First-principles data

Crystal & Space group & Theory & Result \\
\hline
triclinic AgS$_2$O$_6$F$_2$ & P$\bar{1}$, #2 & r2SCAN+rVV10 & band-gap shift per unit pressure -16.9 meV/GPa; calculated change in band gap per unit volumetric strain 0.32 eV; calculated hydrostatic deformation potential of the lowest direct gap (dE/d ln V) 0.17 eV; slope of ln(magnetic moment) vs. ln(volume) -0.08; K 19.1 GPa \\
tetragonal MnAu$_2$Zn$_5$ & I4/mmm, #139 & r2SCAN + spin-orbit coupling & orbital moment μ$_L$ of Au for spins parallel to the c axis 0.006 μ_B \\
orthorhombic LiLuSiO$_4$ & Pnma, #62 & r²SCAN & energy separation ΔE to the next valence band 0.00 eV \\
monoclinic CoRh$_6$Pt$_2$ & C2/m, #12 & r²SCAN & ω$_p$ 5.26 eV; v$_F$,rms 3.46 ×10⁵ m/s; resistivity–mean free path product (ρλ) 7.04 ×10⁻¹⁶ Ω m²; plasma frequency along the direction where it is lowest 4.92 eV; maximum Drude plasma frequency 5.60 eV; product of resistivity and electron mean free path along the most favourable axis 6.43 ×10⁻¹⁶ Ω m² \\